First-principles data

With r²SCAN+SOC, we obtain for Ta2FeRu (Fm-3m, no. 225) a Ta orbital moment for magnetization along the a axis of 0.006 Bohr magnetons, a Fe orbital moment for magnetization along the a axis of 0.061 Bohr magnetons and a Ru orbital moment for magnetization along the a axis of 0.009 Bohr magnetons.

Calculations on Bi2NiRuO6 (P21/c) with r²SCAN+U yield a closest Ru–O contact distance of 1.95 Å, a closest Ni–O contact distance of 2.06 Å and a closest Bi–O contact distance of 2.26 Å.

With r2SCAN, we obtain for the RhSiTe (001) surface (P2_1/c, no. 14) (top layer Te, then Si) a vacuum work function of 4.7 eV.

With r2SCAN, we obtain for the (10-14) surface of RbYS2 (R-3m) a γ_surf of 0.4 J m-2.

With r2SCAN, we obtain for a (100)-oriented surface of Al3O3(PO4) (P2_1/c, no. 14) a surface ionisation energy of 6.8 eV.

Calculations on NaBa4Pu3O12 (C2/m) with r2SCAN yield an E_hull of 0.0 meV per atom, a cohesive energy per atom of 5.74 eV per atom, a mass per unit volume of 7.57 g/cm^3 and a formation energy per atom including spin-orbit coupling of -3.143 eV per atom.

With r²SCAN+DMFT at 600 K with a fixed double counting, we obtain for TiPd3Zn2 (P-3m1) (double counting: fixed, bands: r2scan, kelvin: 600) a magnetic-ion contribution to the states at the poorer edge of the DMFT gap (0 if there is no gap or a wide band sets it) of 0.00 %.

With r2SCAN, we obtain for Ti2PdSi2 (P4/mbm, no. 127) a principal EFG component Vzz at the Ti site of 2.38 ×10²¹ V/m², a ηQ(Ti) of 1, an unsigned quadrupole coupling constant (QCC) of Ti of 14.2 MHz, a maximum titanium nuclear quadrupole resonance (NQR) frequency of 2.72 MHz, a principal EFG component Vzz at the Pd site of -4.54 ×10²¹ V/m² and a ηQ(Pd) of 0.00.